Computed values

compound, symmetry, case, theory, remark, result
ZnC2S2O6F6, R-3, holes, r²SCAN+SOC, -, maximum power factor divided by relaxation time at room temperature 19 ×10¹⁰ W/(m K² s); maximum power factor divided by relaxation time at 600 K 27 ×10¹⁰ W/(m K² s); maximum power factor divided by relaxation time at 900 K 32 ×10¹⁰ W/(m K² s)
rhombohedral As2TeSe2, R3m, conduction-band electrons, r²SCAN+SOC, "The undoped crystal's own electrons and holes change the coefficient by 10 μV/K or more up to 10¹⁸ per cm³ at 600 K and up to 10¹⁹ at 900 K, and the second set's often at heavier doping and lower temperature too. Those values hang on the gap, and on giving electrons and holes the same relaxation time. r2SCAN usually makes a gap too narrow. HSE06 gives these bands a gap of 0.69 eV", "(PF/τ)_max (300 K, abs(S) ≥ 100 μV/K) 10 ×10¹⁰ W/(m K² s); (PF/τ)_max (600 K, abs(S) ≥ 100 μV/K) 43 ×10¹⁰ W/(m K² s)"
Cu2InGaS4, I-4, holes, HSE06+SOC, -, maximum power factor divided by relaxation time at room temperature 19 ×10¹⁰ W/(m K² s); maximum power factor divided by relaxation time at 600 K 48 ×10¹⁰ W/(m K² s); maximum power factor divided by relaxation time at 900 K 75 ×10¹⁰ W/(m K² s)
MgGa2Se4, I-4, holes, HSE06+SOC, -, maximum power factor divided by relaxation time at room temperature 10 ×10¹⁰ W/(m K² s); maximum power factor divided by relaxation time at 600 K 28 ×10¹⁰ W/(m K² s); maximum power factor divided by relaxation time at 900 K 43 ×10¹⁰ W/(m K² s)
hexagonal Ba2(NO3)(OH)3, P-62m, hole transport, r²SCAN+SOC, -, maximum power factor divided by relaxation time at room temperature 13 ×10¹⁰ W/(m K² s); maximum power factor divided by relaxation time at 600 K 28 ×10¹⁰ W/(m K² s); maximum power factor divided by relaxation time at 900 K 35 ×10¹⁰ W/(m K² s)
monoclinic La(SeO3)F, P21/m, hole transport, HSE06+SOC, -, maximum power factor divided by relaxation time at room temperature 10 ×10¹⁰ W/(m K² s); maximum power factor divided by relaxation time at 600 K 23 ×10¹⁰ W/(m K² s); maximum power factor divided by relaxation time at 900 K 32 ×10¹⁰ W/(m K² s)
Sb4O5Br2, P21/c, electrons, HSE06+SOC, -, "(PF/τ)_max (300 K, abs(S) ≥ 100 μV/K) 4.4 ×10¹⁰ W/(m K² s); (PF/τ)_max (600 K, abs(S) ≥ 100 μV/K) 17 ×10¹⁰ W/(m K² s)"
orthorhombic Na2S·5H2O, Cmcm, hole transport, r²SCAN+SOC, "The holes are so heavy that they may hop rather than move in bands, which the calculation assumes", maximum power factor divided by relaxation time at room temperature 13 ×10¹⁰ W/(m K² s); maximum power factor divided by relaxation time at 900 K 14 ×10¹⁰ W/(m K² s)
BaS3, P21212, electrons, HSE06+SOC, -, maximum power factor divided by relaxation time at room temperature 4.6 ×10¹⁰ W/(m K² s); maximum power factor divided by relaxation time at 600 K 13 ×10¹⁰ W/(m K² s); maximum power factor divided by relaxation time at 900 K 26 ×10¹⁰ W/(m K² s)
pucherite (bismuth orthovanadate), -, conduction-band electrons, HSE06+SOC, -, maximum power factor divided by relaxation time at room temperature 23 ×10¹⁰ W/(m K² s); maximum power factor divided by relaxation time at 600 K 44 ×10¹⁰ W/(m K² s); maximum power factor divided by relaxation time at 900 K 53 ×10¹⁰ W/(m K² s)
Ag2CdSiTe3Se, Cm, electrons, HSE06+SOC, -, "(PF/τ)_max (300 K, abs(S) ≥ 100 μV/K) 1.3 ×10¹⁰ W/(m K² s); (PF/τ)_max (600 K, abs(S) ≥ 100 μV/K) 7.1 ×10¹⁰ W/(m K² s); (PF/τ)_max (900 K, abs(S) ≥ 100 μV/K) 22 ×10¹⁰ W/(m K² s)"
triclinic CeHf7O16, P1, conduction-band electrons, HSE06+SOC, "The electrons are so heavy that they may hop rather than move in bands, which the calculation assumes", maximum power factor divided by relaxation time at room temperature 0.18 ×10¹⁰ W/(m K² s); maximum power factor divided by relaxation time at 600 K 0.17 ×10¹⁰ W/(m K² s); maximum power factor divided by relaxation time at 900 K 0.15 ×10¹⁰ W/(m K² s)
Sc4GeTe4, C2/m, electrons, r²SCAN+SOC, "The undoped crystal's own electrons and holes change the coefficient by 10 μV/K or more up to 10²⁰ per cm³ at 300 K, up to 10²¹ at 600 K and up to 10²¹ at 900 K, and the second set's often at heavier doping and lower temperature too. Those values hang on the overlap, and on giving electrons and holes the same relaxation time. r2SCAN can close a real gap. HSE06 gives these bands no gap", maximum power factor divided by relaxation time at room temperature 2.8 ×10¹⁰ W/(m K² s); maximum power factor divided by relaxation time at 600 K 9.7 ×10¹⁰ W/(m K² s); maximum power factor divided by relaxation time at 900 K 17 ×10¹⁰ W/(m K² s)
γ-erbium(III) hydride, -, conduction-band electrons, DFT-HSE06, -, maximum power factor divided by relaxation time at room temperature 2.6 ×10¹⁰ W/(m K² s); maximum power factor divided by relaxation time at 600 K 7.3 ×10¹⁰ W/(m K² s); maximum power factor divided by relaxation time at 900 K 13 ×10¹⁰ W/(m K² s)
cubic BaSrHfSnO6, F-43m, conduction-band electrons, r²SCAN+SOC, -, maximum power factor divided by relaxation time at room temperature 6.2 ×10¹⁰ W/(m K² s); maximum power factor divided by relaxation time at 600 K 21 ×10¹⁰ W/(m K² s); maximum power factor divided by relaxation time at 900 K 40 ×10¹⁰ W/(m K² s)
GeS, P4/nmm, electrons, r²SCAN+SOC, "The undoped crystal's own electrons and holes change the coefficient by 10 μV/K or more up to 10¹⁹ per cm³ at 900 K, and the second set's often at heavier doping and lower temperature too. Those values hang on the gap, and on giving electrons and holes the same relaxation time. r2SCAN usually makes a gap too narrow. HSE06 gives these bands a gap of 1.13 eV", maximum power factor divided by relaxation time at room temperature 68 ×10¹⁰ W/(m K² s); maximum power factor divided by relaxation time at 600 K 150 ×10¹⁰ W/(m K² s); maximum power factor divided by relaxation time at 900 K 230 ×10¹⁰ W/(m K² s)